Q: What does GGA-PBE give for ZnSrGe [P63/mmc]?
A: The total spin moment is 0.00 μB per formula unit.

Task: estimate the SCAN result for GaV4Te8 [F-43m].
Answer: total spin moment 6.98 μB per formula unit

Q: What does r2SCAN+rVV10 give for PdMnFe6B4 [Amm2] (remark: another spin order may be lower)?
A: The total spin moment is 17.06 μB per formula unit.

Task: estimate the r2SCAN+U result for CoSnNb2O8 [C2/m].
Answer: total spin moment 0.00 μB per formula unit

Task: estimate the r2SCAN+rVV10 result for AgZr2N2I2 [R-3m].
Answer: total spin moment 0.00 μB per formula unit

Task: estimate the r²SCAN result for NbWMn2 [Fm-3m].
Answer: total spin moment 0.00 μB per formula unit

Task: estimate the r2SCAN+rVV10 result for Cd3InAsS3 [P3m1].
Answer: total spin moment 0.00 μB per formula unit

Task: estimate the r2SCAN+U result for Li3Co2SbO6 [Fddd].
Answer: total spin moment 0.00 μB per formula unit

Q: What does r2SCAN+rVV10 give for CdHg2Te2S [P3m1]?
A: The total spin moment is 0.00 μB per formula unit.

Q: What does r²SCAN give for Sc2TeSe [R3m]?
A: The total spin moment is 0.00 μB per formula unit.

Task: estimate the r²SCAN result for PtLaGe [P63/mmc].
Answer: total spin moment 0.00 μB per formula unit

Q: What does r²SCAN give for TlCdBa [P-62m]?
A: The total spin moment is 0.00 μB per formula unit.

Q: What does r2SCAN+U give for TiFeF6 [Immm]?
A: The total spin moment is 0.00 μB per formula unit.

Task: estimate the r²SCAN result for CrBe2Te3 [P2/m].
Answer: total spin moment 0.00 μB per formula unit

Q: What does r²SCAN give for NbTi3C4 [Cmmm]?
A: The total spin moment is 0.00 μB per formula unit.

Task: estimate the r²SCAN result for rhombohedral lanthanum ferrite.
Answer: total spin moment 0.00 μB per formula unit